formula, symmetry, functional, result
ordered Mg1.5Zn1.5Sb2, P3m1, r²SCAN, unit cell volume (10 atoms) 240.7 Å³; volume per atom 24.07 Å³
In3AlTeSe3, P3m1, PBE+D3(BJ), unit cell volume 232.2 Å³; number of formula units Z 1
ScMg2H7, I4/mmm, r²SCAN, unit cell volume (20 atoms) 156.4 Å³
B2 caesium auride, -, r²SCAN, unit cell volume 78.42 Å³; number of atoms in the cell 2
Ag8Mn7PoF48, P1, r2SCAN+U, unit cell volume 840.3 Å³; number of atoms in the cell 64; volume per atom 13.13 Å³
HfNiRh6, P4/mmm, r²SCAN, unit cell volume 112.8 Å³; number of atoms in the cell 8
Fe3Zn, R-3m, optPBE-vdW, "unit cell volume (hexagonal axes, 12 atoms) 138.5 Å³; volume per atom 11.54 Å³"
lanthanum iron oxide, Imma, LDA, unit cell volume 215.5 Å³; number of atoms in the cell 20
LaAlSn, P-6m2, MACE-MPA-0 (machine-learned potential), unit cell volume (Z = 1) 80.35 Å³; volume per atom 26.78 Å³
beta-silver vanadium trioxide, Cm, PBE+U, unit cell volume 525.6 Å³; number of formula units Z 8
MgPtCuIn3, C2, GGA-PBE, unit cell volume (12 atoms) 240.5 Å³
TaCo5Zn4, P4/mmm, MACE-MPA-0 (machine-learned potential), unit cell volume 126.0 Å³; number of formula units Z 1
Sr3CaH6F2, F-43m, HSEsol, unit cell volume 1464 Å³; number of atoms in the cell 96
ScInGe2O7, C2, r²SCAN, unit cell volume (22 atoms) 279.8 Å³
HfSnS4, Imma, r²SCAN, unit cell volume 563.1 Å³; number of formula units Z 4; volume per atom 23.46 Å³
Ta3Nb2Ni, Cmmm, GGA-PBEsol, unit cell volume (12 atoms) 196.5 Å³